When GaIn₄P₂Sb₃ (Cm, #8) is calculated with DFT (PBEsol), the conventional cell volume is 592.7 Å³, the number of formula units Z is 2 and the volume per atom is 29.63 Å³. When ZrNb₃Ti₂Ge₄ (Amm2, #38) is calculated with DFT (PBEsol), the unit cell volume (Z = 2) is 330.0 Å³ and the volume per atom is 16.50 Å³. When SiGeO₄ (F4̄3m, #216) is calculated with rigid-ion Morse (force field), the volume of the unit cell is 452.7 Å³ and the number of formula units Z is 4. We ran r2SCAN meta-GGA on LuHf₂Re₆ (R3̄m, #166) and found that its unit cell volume (hexagonal axes) is 938.5 Å³ and its number of formula units Z is 6. When PbRuO2S (P4/mmm) is calculated with MACE-MPA-0 (machine-learned potential), the volume of the conventional unit cell is 80.10 Å³ and the number of formula units Z is 1. When NaCr₅C₉Se₈ (C2/m, #12) is calculated with DFT (PBEsol), the conventional cell volume (92 atoms) is 1570 Å³. We ran r2SCAN meta-GGA on FrGa(SeO₄)₂ (C2/m, #12) and found that its unit cell volume (Z = 2) is 401.0 Å³. When Ti₃N₂H (P3̄m1, #164) is calculated with r2SCAN meta-GGA, the unit-cell volume is 56.22 Å³, the number of formula units Z is 1 and the volume per atom is 9.370 Å³. We ran r2SCAN meta-GGA on Ag₆CdSb (Pmm2, #25) and found that its cell volume is 149.2 Å³, its number of formula units Z is 1 and its volume per atom is 18.65 Å³. When VMoO₅ (P1, #1) is calculated with r²SCAN+U+rVV10, the volume of the unit cell (Z = 5) is 447.3 Å³. When CuSnO2 (P4mm) is calculated with r²SCAN+D3(BJ) (remark: doubtful: it relaxed to a cell whose proportions differ from the given one's by over 8%), the cell volume V (4 atoms) is 63.79 Å³. We ran r2SCAN meta-GGA on Sr₂Re₂O₃N₃ (R3̄m, #166) and found that its unit cell volume (hexagonal axes) is 366.6 Å³, its number of atoms in the cell is 30 and its volume per atom is 12.22 Å³. We ran PBEsol+D3 on Cd₂PbS₃ (I4̄m2, #119) and found that its unit cell volume is 324.6 Å³ and its number of atoms in the cell is 12. We ran r2SCAN meta-GGA on Ag₇Al₃ (C2/m, #12) and found that its unit-cell volume (20 atoms) is 330.4 Å³. We ran r2SCAN meta-GGA on Bi₃O₄Br (P4/mmm, #123) and found that its cell volume V (8 atoms) is 145.6 Å³. We ran SOGGA on TiMgGa (P6₃/mmc, #194) and found that its unit cell volume (6 atoms) is 99.90 Å³ and its volume per atom is 16.65 Å³. When BaAl₂Te₄ (Cccm, #66) is calculated with HSE06+D3, the unit cell volume (Z = 4) is 924.3 Å³. When Hf₇AlN₂ (Fm3̄m, #225) is calculated with r2SCAN meta-GGA, the conventional cell volume (40 atoms) is 705.4 Å³ and the volume per atom is 17.63 Å³. We ran r²SCAN+rVV10 on Al2Te2S (Cc) and found that its unit cell volume (20 atoms) is 578.8 Å³ and its volume per atom is 28.94 Å³. When Au₂Cu (Cmcm, #63) is calculated with DFT (PBEsol), the volume of the conventional unit cell (12 atoms) is 182.9 Å³. When Sr₂CoReO₆ (P2₁/c, #14) is calculated with CHGNet 0.3.0 (machine-learned potential) (remark: not the ground state), the unit cell volume is 254.3 Å³, the number of formula units Z is 2 and the volume per atom is 12.71 Å³. We ran DFT-LDA on Cs₂SeS₂ (Cmc2₁, #36) and found that its cell volume (20 atoms) is 625.8 Å³ and its volume per atom is 31.29 Å³. When Pt₂PSb₂Cl (P2₁, #4) is calculated with DFT (PBEsol), the unit cell volume (12 atoms) is 241.5 Å³ and the volume per atom is 20.13 Å³. When PtVMoTe₆ (Cm, #8) is calculated with r²SCAN+rVV10, the unit-cell volume is 457.2 Å³, the number of atoms in the cell is 18 and the volume per atom is 25.40 Å³.